- vanadium nickel germanide VNi$_{9}$Ge$_{2}$ in P4/mmm: DFT (r2SCAN) (remark: metallic, and in good metals electrons carry most of the heat) bulk over shear modulus 2.21, longitudinal sound speed 6.24 km/s, transverse sound speed 3.32 km/s, mean sound speed 3.70 km/s, Debye temperature 496 K, minimum lattice thermal conductivity 1.5 W/(m K)
- lanthanum platinum silicide La$_{2}$Pt$_{5}$Si in Imm2: DFT (r2SCAN) (remark: metallic, and in good metals electrons carry most of the heat) bulk over shear modulus 5.98, longitudinal sound speed 3.51 km/s, transverse sound speed 1.30 km/s, mean sound speed 1.47 km/s, Debye temperature 158 K, minimum lattice thermal conductivity 0.44 W/(m K)
- indium gallium sulfide InGaS$_{3}$ in Cmc2$_{1}$: r2SCAN+rVV10 bulk over shear modulus 2.18, longitudinal sound speed 3.92 km/s, transverse sound speed 2.09 km/s, mean sound speed 2.34 km/s, Debye temperature 247 K, minimum lattice thermal conductivity 0.57 W/(m K)
- Ba$_{2}$Pd$_{3}$Au intermetallic in R$\bar{3}$m: DFT (r2SCAN) (remark: metallic, and in good metals electrons carry most of the heat) bulk over shear modulus 3.12, longitudinal sound speed 3.37 km/s, transverse sound speed 1.60 km/s, mean sound speed 1.80 km/s, Debye temperature 190 K, minimum lattice thermal conductivity 0.46 W/(m K)
- strontium lanthanum antimonide Sr$_{3}$LaSb$_{3}$ in Cc: r2SCAN+rVV10 bulk over shear modulus 1.57, longitudinal sound speed 3.79 km/s, transverse sound speed 2.23 km/s, mean sound speed 2.47 km/s, Debye temperature 226 K, minimum lattice thermal conductivity 0.43 W/(m K)
- LaRhAsN in P4/nmm: DFT (r2SCAN) (remark: metallic, and in good metals electrons carry most of the heat) bulk over shear modulus 2.08, longitudinal sound speed 5.44 km/s, transverse sound speed 2.95 km/s, mean sound speed 3.29 km/s, Debye temperature 380 K, minimum lattice thermal conductivity 0.95 W/(m K)
- YZrFe$_{2}$Ge$_{2}$C in Cm: DFT (r2SCAN) (remark: metallic, and in good metals electrons carry most of the heat) bulk over shear modulus 1.66, longitudinal sound speed 5.87 km/s, transverse sound speed 3.40 km/s, mean sound speed 3.77 km/s, Debye temperature 449 K, minimum lattice thermal conductivity 1.1 W/(m K)
- rubidium indium molybdenum oxide RbInMo$_{2}$O$_{8}$ in P$\bar{3}$m1: DFT (r2SCAN) bulk over shear modulus 1.81, longitudinal sound speed 3.82 km/s, transverse sound speed 2.15 km/s, mean sound speed 2.39 km/s, Debye temperature 268 K, minimum lattice thermal conductivity 0.64 W/(m K)
- titanium vanadium carbide TiVC in Pnma: DFT (r2SCAN) (remark: metallic, and in good metals electrons carry most of the heat) bulk over shear modulus 1.70, longitudinal sound speed 8.06 km/s, transverse sound speed 4.63 km/s, mean sound speed 5.14 km/s, Debye temperature 670 K, minimum lattice thermal conductivity 1.8 W/(m K)
- sodium zinc germanide Na$_{2}$ZnGe in Cmcm: DFT (r2SCAN) (remark: metallic, and in good metals electrons carry most of the heat) bulk over shear modulus 1.42, longitudinal sound speed 3.93 km/s, transverse sound speed 2.36 km/s, mean sound speed 2.61 km/s, Debye temperature 274 K, minimum lattice thermal conductivity 0.60 W/(m K)
- K$_{3}$Os(SO$_{2}$)(CN)$_{4}$·H$_{2}$O in P$\bar{1}$: r2SCAN+rVV10 bulk over shear modulus 2.41, longitudinal sound speed 4.01 km/s, transverse sound speed 2.07 km/s, mean sound speed 2.32 km/s, Debye temperature 279 K, minimum lattice thermal conductivity 0.74 W/(m K)
- CaLaGa$_{4}$ intermetallic in Immm: DFT (r2SCAN) (remark: metallic, and in good metals electrons carry most of the heat) bulk over shear modulus 1.30, longitudinal sound speed 4.85 km/s, transverse sound speed 2.99 km/s, mean sound speed 3.30 km/s, Debye temperature 343 K, minimum lattice thermal conductivity 0.73 W/(m K)
- Ta$_{3}$W$_{2}$Fe intermetallic in P4/mmm: DFT (r2SCAN) (remark: metallic, and in good metals electrons carry most of the heat) bulk over shear modulus 2.70, longitudinal sound speed 4.61 km/s, transverse sound speed 2.29 km/s, mean sound speed 2.58 km/s, Debye temperature 304 K, minimum lattice thermal conductivity 0.80 W/(m K)
- Na$_{2}$Zn(OH)$_{4}$ in P2$_{1}$/c: DFT (r2SCAN) bulk over shear modulus 1.92, longitudinal sound speed 4.54 km/s, transverse sound speed 2.52 km/s, mean sound speed 2.80 km/s, Debye temperature 394 K, minimum lattice thermal conductivity 1.2 W/(m K)
- titanium gold tin nitride Ti$_{4}$AuSnN$_{2}$ in P$\bar{6}$m2: DFT (r2SCAN) (remark: metallic, and in good metals electrons carry most of the heat) bulk over shear modulus 2.09, longitudinal sound speed 5.95 km/s, transverse sound speed 3.22 km/s, mean sound speed 3.59 km/s, Debye temperature 446 K, minimum lattice thermal conductivity 1.2 W/(m K)
- Zr$_{6}$MoPd intermetallic in I4/mmm: DFT (r2SCAN) (remark: metallic, and in good metals electrons carry most of the heat) bulk over shear modulus 2.65, longitudinal sound speed 4.73 km/s, transverse sound speed 2.37 km/s, mean sound speed 2.66 km/s, Debye temperature 288 K, minimum lattice thermal conductivity 0.70 W/(m K)
- potassium palladium chloride K$_{2}$PdCl$_{4}$ in P4/mmm: r2SCAN+rVV10 bulk over shear modulus 1.67, longitudinal sound speed 3.34 km/s, transverse sound speed 1.93 km/s, mean sound speed 2.14 km/s, Debye temperature 210 K, minimum lattice thermal conductivity 0.43 W/(m K)
- HgGeS in P3m1: r2SCAN+rVV10 bulk over shear modulus 3.04, longitudinal sound speed 2.32 km/s, transverse sound speed 1.11 km/s, mean sound speed 1.25 km/s, Debye temperature 127 K, minimum lattice thermal conductivity 0.30 W/(m K)
- Y4Ag2AuGa in R-3m: DFT (r2SCAN) (remark: metallic, and in good metals electrons carry most of the heat) bulk over shear modulus 2.58, longitudinal sound speed 3.98 km/s, transverse sound speed 2.01 km/s, mean sound speed 2.26 km/s, Debye temperature 235 K, minimum lattice thermal conductivity 0.55 W/(m K)
- ordered Ba$_{1.5}$Ca$_{0.5}$Zn in P4/mmm: DFT (r2SCAN) (remark: metallic, and in good metals electrons carry most of the heat) bulk over shear modulus 1.47, longitudinal sound speed 2.85 km/s, transverse sound speed 1.70 km/s, mean sound speed 1.88 km/s, Debye temperature 163 K, minimum lattice thermal conductivity 0.30 W/(m K)
- Ba$_{6}$Ca intermetallic in R$\bar{3}$m: DFT (r2SCAN) (remark: metallic, and in good metals electrons carry most of the heat) bulk over shear modulus 1.43, longitudinal sound speed 2.32 km/s, transverse sound speed 1.39 km/s, mean sound speed 1.54 km/s, Debye temperature 116 K, minimum lattice thermal conductivity 0.18 W/(m K)
- Ca$_{3}$Ni$_{2}$Zn$_{4}$ intermetallic in C2/m: DFT (r2SCAN) (remark: metallic, and in good metals electrons carry most of the heat) bulk over shear modulus 2.88, longitudinal sound speed 4.06 km/s, transverse sound speed 1.98 km/s, mean sound speed 2.22 km/s, Debye temperature 245 K, minimum lattice thermal conductivity 0.61 W/(m K)
- TlCu$_{2}$IBr$_{2}$ in P2$_{1}$/m: r2SCAN+rVV10 bulk over shear modulus 2.25, longitudinal sound speed 2.31 km/s, transverse sound speed 1.22 km/s, mean sound speed 1.36 km/s, Debye temperature 136 K, minimum lattice thermal conductivity 0.29 W/(m K)
- yttrium gallium arsenide Y$_{6}$GaAs$_{2}$ in P$\bar{6}$2m: r2SCAN+rVV10 (remark: metallic, and in good metals electrons carry most of the heat) bulk over shear modulus 1.73, longitudinal sound speed 4.72 km/s, transverse sound speed 2.69 km/s, mean sound speed 2.99 km/s, Debye temperature 304 K, minimum lattice thermal conductivity 0.65 W/(m K)
- AgInGeSe$_{4}$ in I$\bar{4}$: r2SCAN+rVV10 bulk over shear modulus 2.03, longitudinal sound speed 3.32 km/s, transverse sound speed 1.81 km/s, mean sound speed 2.02 km/s, Debye temperature 203 K, minimum lattice thermal conductivity 0.44 W/(m K)
- BaI2 in P-62m: r2SCAN+rVV10 bulk over shear modulus 2.30, longitudinal sound speed 2.82 km/s, transverse sound speed 1.48 km/s, mean sound speed 1.65 km/s, Debye temperature 142 K, minimum lattice thermal conductivity 0.27 W/(m K)
- LiNbO3-type MgSnO$_{3}$: DFT (r2SCAN) bulk over shear modulus 1.77, longitudinal sound speed 7.34 km/s, transverse sound speed 4.16 km/s, mean sound speed 4.63 km/s, Debye temperature 618 K, minimum lattice thermal conductivity 1.7 W/(m K)
- MgZn2MoN4 in I-42m: DFT (r2SCAN) bulk over shear modulus 2.31, longitudinal sound speed 6.76 km/s, transverse sound speed 3.54 km/s, mean sound speed 3.96 km/s, Debye temperature 511 K, minimum lattice thermal conductivity 1.4 W/(m K)
- Mg6PdCu in I4/mmm: DFT (r2SCAN) (remark: metallic, and in good metals electrons carry most of the heat) bulk over shear modulus 1.73, longitudinal sound speed 5.23 km/s, transverse sound speed 2.99 km/s, mean sound speed 3.32 km/s, Debye temperature 372 K, minimum lattice thermal conductivity 0.88 W/(m K)
- TaSeO$_{5}$ in P1: DFT (r2SCAN) bulk over shear modulus 1.84, longitudinal sound speed 3.54 km/s, transverse sound speed 1.99 km/s, mean sound speed 2.21 km/s, Debye temperature 264 K, minimum lattice thermal conductivity 0.67 W/(m K)
- double perovskite NaLa$_{2}$IrO$_{6}$: DFT (r2SCAN) bulk over shear modulus 2.27, longitudinal sound speed 4.98 km/s, transverse sound speed 2.63 km/s, mean sound speed 2.94 km/s, Debye temperature 368 K, minimum lattice thermal conductivity 1.0 W/(m K)
- Cu(NO3)2 in P-1: r2SCAN+rVV10 bulk over shear modulus 1.79, longitudinal sound speed 4.44 km/s, transverse sound speed 2.51 km/s, mean sound speed 2.80 km/s, Debye temperature 381 K, minimum lattice thermal conductivity 1.1 W/(m K)